Simulation summary

* SrCu9Zn4 (space group I4/mcm): DFT (r2SCAN) volume of the unit cell (Z = 4) 797.4 Å³
* 2H-WS2: rev-vdW-DF2 volume of the unit cell 107.9 Å³, number of formula units Z 2
* MnCu (space group P4/nmm): r2SCAN+rVV10 volume of the unit cell (4 atoms) 50.92 Å³, volume per atom 12.73 Å³
* rhombohedral InGa2BP4 (space group #160): DFT (PBEsol) volume of the unit cell (hexagonal axes, Z = 3) 459.5 Å³
* orthorhombic Al2GeSe (space group #47): SevenNet-0 (machine-learned potential) (remark: doubtful) volume of the unit cell (4 atoms) 74.00 Å³
* monoclinic Th3Pd2Ge4 (space group #12): DFT (r2SCAN) volume of the unit cell (Z = 2) 396.0 Å³
* tetragonal Sc4FeGa3 (space group #123): r2SCAN+rVV10 volume of the unit cell (8 atoms) 139.9 Å³
* Co2(PO4)(P2O7) (space group Amm2): r2SCAN+U volume of the unit cell (32 atoms) 384.0 Å³, volume per atom 12.00 Å³
* NaBiTi2O6 (space group C2/m): MACE-MPA-0 (machine-learned potential) volume of the unit cell 318.8 Å³, number of atoms in the cell 20
* tetragonal PtPd5As (space group #123): DFT (r2SCAN) volume of the unit cell (7 atoms) 110.0 Å³, volume per atom 15.71 Å³
* tetragonal CsLaVO4 (space group #129): PBE+U volume of the unit cell 230.2 Å³, number of formula units Z 2
* CdZnTe2 (space group P3m1): SevenNet-l3i5 (machine-learned potential) volume of the unit cell (4 atoms) 132.1 Å³
* monoclinic SrGeAs2O8 (space group #12): CHGNet 0.3.0 (machine-learned potential) volume of the unit cell (24 atoms) 332.4 Å³
* LiAg2Sb (space group Fm-3m): PET-MAD-S 1.6 (machine-learned potential) volume of the unit cell 302.1 Å³, number of formula units Z 4
* orthorhombic Sr2Pd3 (space group #71): HISS volume of the unit cell (10 atoms) 237.4 Å³, volume per atom 23.74 Å³
* kamiokite (Fe2Mo3O8): r2SCAN+U volume of the unit cell (26 atoms) 293.0 Å³